{"compound": "AlNaTe₂", "space_group": "I4/mcm, #140", "system": "300 K", "method": "r2SCAN+rVV10", "lattice thermal conductivity [W/(m K)]": 1.0, "isotopically pure lattice thermal conductivity [W/(m K)]": 1.0, "lattice thermal conductivity in 100 nm grains [W/(m K)]": 0.90, "lattice thermal diffusivity [mm²/s]": 0.74, "isochoric heat capacity [MJ/(m³ K)]": 1.37, "heat capacity weighted anharmonic linewidth percent of frequency": 6.8}
{"compound": "Ba₂CoO₇Si₂", "space_group": "P-42₁m, #113", "system": "600 K", "method": "r2SCAN+U", "lattice thermal conductivity [W/(m K)]": 1.6, "isotopically pure lattice thermal conductivity [W/(m K)]": 1.6, "lattice thermal conductivity in 100 nm grains [W/(m K)]": 1.3, "lattice thermal diffusivity [mm²/s]": 0.67, "isochoric heat capacity [MJ/(m³ K)]": 2.43, "heat capacity weighted anharmonic linewidth percent of frequency": 5.0}
{"compound": "As₄In₂MgSn", "space_group": "I-42m, #121", "system": "300 K", "method": "r2SCAN+rVV10", "lattice thermal conductivity [W/(m K)]": 13, "isotopically pure lattice thermal conductivity [W/(m K)]": 13, "lattice thermal conductivity in 100 nm grains [W/(m K)]": 4.5, "lattice thermal diffusivity [mm²/s]": 9.0, "isochoric heat capacity [MJ/(m³ K)]": 1.41, "heat capacity weighted anharmonic linewidth percent of frequency": 0.86}
{"compound": "columbite calcium metaniobate", "system": "300 K", "method": "r2SCAN meta-GGA", "lattice thermal conductivity [W/(m K)]": 4.0, "isotopically pure lattice thermal conductivity [W/(m K)]": 4.0, "lattice thermal conductivity in 100 nm grains [W/(m K)]": 3.1, "lattice thermal diffusivity [mm²/s]": 1.6, "isochoric heat capacity [MJ/(m³ K)]": 2.49, "heat capacity weighted anharmonic linewidth percent of frequency": 2.0}